First-principles data

Calculations on Sc2TiPt3 (P4/mmm) with r2SCAN meta-GGA yield a net magnetic moment of 0.00 μB/formula unit.
Calculations on TiFePt₂ (I4/mmm) with WC yield a net magnetic moment of 2.49 μB/formula unit.
With GGA-PBEsol, we obtain for TiGaO₃ (R3c) (remark: another spin order may be lower) a net magnetic moment of 0.99 μB/formula unit.
Calculations on Ca₂Ag₂SiO₅ (P2₁/m) with r2SCAN meta-GGA yield a net magnetic moment of 0.00 μB/formula unit.
With r2SCAN+rVV10, we obtain for rocksalt tantalum monocarbide a net magnetic moment of 0.00 μB/formula unit.
With r2SCAN meta-GGA, we obtain for tetragonal spinel magnesium manganite a net magnetic moment of 0.00 μB/formula unit.
Calculations on Rb₂In₂TeS₃ (C2/c) with r2SCAN+rVV10 yield a net magnetic moment of 0.00 μB/formula unit.
Calculations on Heusler Rh2MnSn (Fm-3m) with DFT-LDA (remark: in its own antiferromagnetic order) yield a net magnetic moment of 0.00 μB/formula unit.